First-principles data

SnSiGe2 (R-3m) | MACE-MPA-0 (machine-learned potential) | unit-cell volume (hexagonal axes) 604.3 Å³ | number of formula units Z 6